Calculated properties

## CuAu-type GaInAs2, arsenic vacancy neighboring silicon incorporated on the indium sublattice, ordered alloy structure
HSE06 results
remark: the host may rearrange around Si_In–v_As(0)
metastable (+1/0) level relative to the valence band maximum: 0.30 eV
metastable (+1/0) level's depth below the conduction band minimum: 0.33 eV

## HfTi2Mo in P4/mmm
r2SCAN results
Ti quadrupolar coupling magnitude: 10.1 MHz
highest Ti NQR frequency: 2.17 MHz
principal EFG component Vzz at the Mo site: 6.76 ×10²¹ V/m²
electric field gradient asymmetry η at the molybdenum nucleus: 0.00
Mo quadrupolar coupling magnitude: 3.60 MHz
highest Mo NQR frequency: 1.08 MHz

## Bi2Ba6IBr3 in C2/m
r²SCAN+rVV10 results
principal EFG component Vzz at the Bi site: 9.83 ×10²¹ V/m²
electric field gradient asymmetry η at the bismuth nucleus: 0.85
Bi quadrupolar coupling magnitude: 100 MHz
highest Bi NQR frequency: 15.7 MHz
principal EFG component Vzz at the I site: -5.77 ×10²¹ V/m²
electric field gradient asymmetry η at the iodine nucleus: 0.72

## Na6CoCl8 in R-3m
r²SCAN+U results
Néel point: 0.28 K
mean-field transition temperature TMF: 0.83 K
Weiss temperature θW: -2.5 K
magnon bandwidth: 0.28 meV
maximum magnon velocity v_max: 0.24 km/s